Computed values

AuZn2 intermetallic (space group Cmcm, #63) | DFT (r2SCAN) | electrons per atom (filled shells, Au 5d) 9.8 | band centre from the Fermi level (filled shells, Au 5d) -5.21 eV | electrons per atom (filled shells, Zn 3d) 10 | band centre from the Fermi level (filled shells, Zn 3d) -7.83 eV